First-principles data

niobium ditelluride (20-1) on an Ir4Si5 (100) substrate; r²SCAN+rVV10; work of separation (WoS) 1.21 J/m²; shortest film–substrate distance 2.57 Å; CPD 0.33 eV
B2 RuHf in Pm-3m, No. 221; PBEsol+SOC; intraband plasma frequency Ωp 4.3 eV; rms Fermi velocity √⟨v_F²⟩ 0.77 ×10⁶ m/s; N(EF) for both spins 0.20 per eV per atom; electron-phonon interaction constant λel-ph 0.12; transport electron-phonon coupling constant 0.12; energy below which phonons contribute 50% of the transport coupling constant λtr 21 meV
tantalum (110) on an iron platinum (101) substrate; r²SCAN+rVV10; work of separation (WoS) 4.94 J/m²; shortest film–substrate distance 2.55 Å; CPD 0.17 eV
monoclinic Mo4W2VNb2 in C2/m, No. 12; r²SCAN; shortest Mo–Mo distance 2.69 Å; shortest Nb–V bond length 2.71 Å; shortest W–Mo bond length 2.72 Å
Ca4Ni2Ga3 in C2/m; r²SCAN; mean Bader atomic volume of calcium 17.1 Å³; mean Bader atomic volume of nickel 22.6 Å³; mean Bader atomic volume of gallium 29.8 Å³
orthorhombic K5AsS4Br2 in Amm2, No. 38; r²SCAN+rVV10; Br quadrupolar coupling constant CQ (absolute value) 40.5 MHz; highest zero-field quadrupole resonance frequency of the Br nuclei 20.3 MHz
cubic Be3HgTe4 in P-43m, No. 215; r²SCAN; cell volume per atom 26 Å³/atom
hexagonal GaHf4GeC2 in P-6m2, No. 187, silicon at the carbon position, 1 of 8 replaced; r²SCAN+SOC (remark: doubtful: it includes the strain energy of another functional's geometry); substitutional energy 3.3 eV
La3RuAl3Ge2 in P-62m; r²SCAN; imaginary part of the interband dielectric function at 0.5 eV 20; imaginary part of the interband dielectric function at 0.75 eV 16; imaginary part of the interband dielectric function at 1 eV 16; imaginary part of the interband dielectric function at 1.25 eV 16; imaginary part of the interband dielectric function at 1.5 eV 19; imaginary part of the interband dielectric function at 2 eV 20
NiSi(212)/Si(001) contact with C dopant atoms on interfacial Si sites, incorporated dose: 1.69x10^14 at/cm2; HSE06 (remark: another sort of site lies lower; the contact is strongly strained; an idealized interface; the same calculation in r2SCAN failed its lab check); relative energy when substituting for Si in the bulk-like region of Si (main interface site = 0) 0.34 eV; dopant energy on the Si lattice site in the third Si atomic layer from the interface, relative to the primary interface site 0.00 eV; energy at the Si site in bulk NiSi relative to the main interface site 2.65 eV
rhombohedral Al2Zn15Y2 in R-3m, No. 166; r²SCAN; room-temperature resistivity 15 micro-ohm cm
trigonal Y3P2Se in P-3m1, No. 164; r²SCAN; average net Bader charge per Y atom 1.81 e; average net Bader charge per P atom -1.98 e; average net Bader charge per Se atom -1.48 e
hexagonal TlPdEr in P-62m, No. 189; r²SCAN; centroid of the Er-projected phonon DOS 84 cm⁻¹; centroid of the Pd-projected phonon DOS 108 cm⁻¹; centroid of the Tl-projected phonon DOS 85 cm⁻¹
AgClF2 in P-1; r²SCAN+rVV10 shifted to the HSE06 gap; static refractive index n(0) 1.93; clamped-ion dielectric permittivity ε(∞) 3.73; refractive index at a wavelength of 589 nm 2.51; long-wavelength birefringence 0.772; birefringence (λ = 589 nm) 1.379; absorption threshold for vertical transitions at α = 1 μm⁻¹ 2.04 eV
tetragonal Bi4Y5Se in I4/m, No. 87, (001) face, outermost layer Bi4Y5Se, subsurface Bi4Y5Se; r²SCAN+rVV10; surface energy per unit area 0.6 J/m²
monoclinic CoFe7 in P2/m, No. 10; r²SCAN (remark: metallic, and in good metals electrons carry most of the heat); B/G ratio 2.56; vl 5.88 km s⁻¹; shear wave velocity 2.98 km s⁻¹; average speed of sound 3.34 km s⁻¹; Debye characteristic temperature 439 K; minimum lattice thermal conductivity 1.3 W/mK
film of Ir3W on a-HfO2; r²SCAN with HSE06 band edges (remark: a learned potential made the glass; doubtful); hole barrier height 3.18 eV
orthorhombic Sn4Mn4La3 in Immm, No. 71, (001) face, outermost layer a half layer of LaSn2, subsurface La; r²SCAN; work function φ 3.9 eV
double perovskite MoMnBa2O6 in Fm-3m, No. 225; r²SCAN+U; η of the EFG at Mo 0.00; Mo quadrupolar coupling constant CQ (absolute value) 0.016 MHz; highest zero-field quadrupole resonance frequency of the Mo nuclei 0.005 MHz; principal EFG component Vzz at the O site 1.96 ×10²¹ V/m²; η of the EFG at O 0.00; O quadrupolar coupling constant CQ (absolute value) 1.21 MHz
trigonal CuMgYP2 in P3m1, No. 156; r²SCAN+SOC (remark: The undoped crystal's own electrons and holes change the coefficient by 10 μV/K or more up to 10¹⁹ per cm³ at 600 K and up to 10¹⁹ at 900 K, and the second set's often at heavier doping and lower temperature too. Those values hang on the gap, and on giving electrons and holes the same relaxation time. r2SCAN usually makes a gap too narrow. HSE06 gives these bands a gap of 0.77 eV); intrinsic Seebeck coefficient at 300 K 90 uV/K; intrinsic Seebeck coefficient at 600 K 47 uV/K; intrinsic Seebeck coefficient at 900 K 24 uV/K
HfZr3Bi2P2 in P3m1; r²SCAN; L* (CIELAB colour) 74; CIE 1976 a* coordinate 0.00; CIE b* 2; C*ab 2
non-crystalline Hf18.18Si18.18N18.18O45.45, zirconium at the hafnium position, average over sites, Fermi level at the VBM, μ_Zr from ω-Zr and μ_Hf from hcp Hf; r²SCAN (remark: the same calculation in HSE06 failed its lab check in oxides; a learned potential made the glass); defect formation energy E_f in the +1 charge state 0.02 eV; defect formation energy E_f in the 0 charge state 0.15 eV; defect formation energy E_f in the -1 charge state 3.30 eV
monoclinic As4Se2S3 in C2/c, No. 15, uniaxially strained by -3.6% along [100], zero transverse strain; PET-MAD-S 1.6+D3(BJ) (machine-learned potential); energy relative to the unstrained structure 6.444 meV atom⁻¹; uniaxial stress σ (positive in tension) -2.418 GPa
Heusler GaTiNi2; r²SCAN; wavelength of the reflectance dip 480 nm; R at the reflectance dip 44 %